First-principles data

Q: What does PET-OMAD-S (machine-learned potential) give for tetragonal HfTiCN in P4/mmm?
A: The entropy at 298.15 K is 68.44 J/(mol K).

Q: What does PET-OMAD-S (machine-learned potential) give for hexagonal Os (osmium) in P63/mmc?
A: The entropy at 298.15 K is 31.20 J/(mol K).
In the lab, it shows a standard entropy of 32.6 J/(mol K) (hcp, 298 K).

Task: estimate the PBEsol result for D022 Ga3Nb.
Answer: entropy at 298.15 K 129.12 J/(mol K)

Q: What does PET-OMAD-S (machine-learned potential) give for InAlSb2 in P3m1?
A: The entropy at 298.15 K is 157.36 J/(mol K).